SnPd₄Sb₃ in Imm2 by DFT (r2SCAN) -> field gradient Vzz (Sn) 6.79 ×10²¹ V/m², field gradient's asymmetry (Sn) 0.04
Cs4RbAu2H in C2/m by DFT (r2SCAN) -> reflectance (450 nm) 7 %, reflectance (550 nm) 6 %, reflectance (633 nm) 13 %, reflectance (650 nm) 14 %
AgIr on amorphous HfO2 by DFT (r2SCAN) (remark: a learned potential made the glass) -> work function of the parted electrode 4.117 eV, unrelaxed work of separation 0.714 J/m²
AlCoF₆ in P-1 by r2SCAN+U -> formation energy -2.99 eV/atom